Simulation summary

With HSE06, on the structure from r2SCAN+U, we obtain for Na3CaFe2(PO4)3 (space group P-1) an electronic permittivity of 2.74.